Calculated properties

TiRhZn [Cmcm] by PET-OMat-S (machine-learned potential) -> cell volume V 181.2 Å³, number of formula units Z 4, volume per atom 15.10 Å³
CoNi4Si10 [Immm] by GFN1-xTB (tight binding) -> cell volume V 438.7 Å³, number of atoms in the cell 30